| compound | symmetry | method | result |
|---|---|---|---|
| CaPbMnO4 | Aea2 | r²SCAN | volume of the unit cell 348.0 Å³; number of formula units Z 4 |
| HoMn₂Si₂ | I4/mmm, No. 139 | SevenNet-l3i5 (machine-learned potential) | unit cell volume (Z = 2) 155.4 Å³ |
| CsCuRu₂O₈ | R3̄, No. 148 | r²SCAN | conventional cell volume (hexagonal axes, Z = 3) 608.8 Å³ |
| Mg₂MnCu₃Sb₂As | Imm2, No. 44 | r²SCAN | conventional cell volume 333.4 Å³; number of atoms in the cell 18; volume per atom 18.52 Å³ |